Simulation summary

VO2 (Pnma, no. 62) by r²SCAN+U => effective density of valence states at 300 K 2e+20 per cm³, distance to the next valence band of its spin 0.00 eV, distance to the valence top of the other spin 1.48 eV
SmPd2Ga2 (I4/mmm, no. 139) by DFT-r2SCAN => states at the Fermi level 0.67 per eV per atom
Ca2V2O7 (P-1, no. 2), hole carriers by r²SCAN + SOC (remark: The holes are so heavy that they may hop rather than move in bands, which the calculation assumes) => Seebeck coefficient at 300 K (doping 1e+18 per cm³) 705 μV/K, Seebeck coefficient at 300 K (doping 1e+19 per cm³) 507 μV/K, Seebeck coefficient at 300 K (doping 1e+20 per cm³) 311 μV/K, Seebeck coefficient at 300 K (doping 1e+21 per cm³) 129 μV/K
Rh3PtZn4 (R-3m, no. 166) by DFT-r2SCAN => shear modulus 83.4 GPa, Young's modulus 219 GPa, Poisson ratio 0.31, density 11.8 g/cm³, hydrostatic bulk modulus 198 GPa, universal anisotropy index 0.64
Ta3Cr3C (Fd-3m), (110) surface, ending in half a plane of Cr over 2 Ta and, on the other side, ending in half a plane of Cr over Ta2Cr3C by DFT-r2SCAN => mean surface energy 3.41 J/m², mean tensile surface stress averaged over directions 2.8 N/m
La2SbTe (Pmmn) by r²SCAN+rVV10 => states at the Fermi level per eV per atom of its element (La 5d) 0.65, states at the Fermi level per eV per atom of its element (La 4f) 0.13, states at the Fermi level per eV per atom of its element (Sb 5s) 0.003, states at the Fermi level per eV per atom of its element (Sb 5p) 0.089, states at the Fermi level per eV per atom of its element (Te 5s) 0.003, states at the Fermi level per eV per atom of its element (Te 5p) 0.058
cubic perovskite LaGaO3 by DFT-r2SCAN => mean longitudinal polar phonon 58 meV
PtSi (011)–Ag (111) interface by r²SCAN+rVV10 => work of separation 2.12 J/m², work of adhesion (at most twice the metal's surface energy) 2.12 J/m², contact angle 45 degrees, spacing 1.92 Å
V2SnO6 (Cm, no. 8) by DFT-PBEsol => volume 11.1 Å³/atom
Na2MoF8 (P1, no. 1) by DFT-r2SCAN => electron density of states mass 9.6 m_e, effective density of conduction states at 300 K 7.5e+20 per cm³, distance to the next conduction band 1.77 eV, hole density of states mass 32 m_e, effective density of valence states at 300 K 4.6e+21 per cm³, distance to the next valence band 0.09 eV
Fm-3m PaAs(100) on Fm-3m ThP(100) by r²SCAN+rVV10 => work of separation 2.53 J/m², shortest distance across 2.83 Å, contact potential 0.368 eV
C6H13CdNO9 (P21, no. 4) by r²SCAN+rVV10 => calculated band gap 5.14 eV
MgHf2Pt9 (P4/mmm, no. 123) by DFT-r2SCAN => electrons per atom (filled shells, Hf 5d) 2.9, band centre from the Fermi level (filled shells, Hf 5d) -3.80 eV, electrons per atom (filled shells, Pt 5d) 9.0, band centre from the Fermi level (filled shells, Pt 5d) -3.49 eV
SrNiSb (P63/mmc, no. 194) by r²SCAN+rVV10 => permittivity at 633 nm (ε1) 1.8, permittivity at 633 nm (ε2) 8.2
Ca3Ga2P4 (C2/c, no. 15) by r²SCAN+rVV10 => bulk modulus 62 GPa
SiSn (R-3m, no. 166), ε_[0001] = +1%, uniaxial by DFT-r2SCAN => density of states within about 0.2 eV of the Fermi level 0.191 states/eV per atom, mean Fermi velocity 4.604 10⁵ m/s